Calculated properties

When rhombohedral BiY5P4 in No. 166 is calculated with r²SCAN, the mean interband ε2 from 800 to 2500 nm is 12.
We ran r²SCAN on tetragonal Ru5Sc2B2Sb in No. 127 and found that its mean interband ε2 from 800 to 2500 nm is 29.
We ran r²SCAN on V3MoRu2 in P4/mmm and found that its mean interband ε2 from 800 to 2500 nm is 63.
When Ta5Al4 in P63/mcm is calculated with r²SCAN, the mean interband ε2 from 800 to 2500 nm is 41.